Computed values

crystal & symmetry & case & theory & remark & result \\
\hline
RbKNa$_2$I$_4$ & P2/m & - & r2SCAN + spin-orbit coupling & - & valence spin splitting 0.00 meV; valence spin splitting coefficient α 0.00 eV Å; conduction spin splitting 0.00 meV; conduction spin splitting coefficient α 0.00 eV Å \\
Ge2SeS & Pmc21 & Nd on Ge's site, site 2a at 0 0.11 0, in the growth that favours it most & r2SCAN+rVV10 with HSE06 band edges & - & formation energy with Fermi level at valence band top (charge +1) 0.37 eV; formation energy with Fermi level at valence band top (charge -1) 2.56 eV \\
Hg$_3$Mn$_3$Se$_4$Te$_2$ & P3m1 & - & MACE-MPA-0 (machine-learned potential) & not the ground state & shear modulus (Hill average) 12.81 GPa; Young's modulus (Hill average) 34.66 GPa; elastic constant C11 59.96 GPa; elastic constant C12 31.19 GPa; elastic constant C13 26.67 GPa; elastic constant C33 64.51 GPa \\
La$_2$Ni$_8$As & Amm2 & - & r2SCAN meta-GGA & - & field gradient Vzz (La) 3.04 ×10²¹ V/m²; field gradient's asymmetry (La) 0.91; quadrupole coupling size (La) 15.1 MHz; highest NQR line (La) 2.95 MHz; field gradient Vzz (As) 4.12 ×10²¹ V/m²; field gradient's asymmetry (As) 0.08 \\
Ta$_2$Cr & I4/mmm & - & MS-PBEl & - & computed band gap 0.00 eV \\
RuIrCu & P4/nmm & - & r2SCAN meta-GGA & - & field gradient Vzz (Ru) -2.28 ×10²¹ V/m²; field gradient's asymmetry (Ru) 0.00; quadrupole coupling size (Ru) 25.3 MHz; highest NQR line (Ru) 7.60 MHz; field gradient Vzz (Cu) 0.81 ×10²¹ V/m²; field gradient's asymmetry (Cu) 0.00 \\
ordered GeS$_{0.5}$Te$_{0.5}$ & R3m & (0001) plane strained biaxially by +0.75% & GGA-PBEsol & - & strain normal to the (0001) plane -0.782 % \\
Y2Zr3Si4 & P21/c & - & r2SCAN meta-GGA & - & density 5.15 g/cm³; energy above competing phases -27 meV/atom; cohesive energy 5.83 eV/atom; states at Fermi level 0.61 per eV per atom \\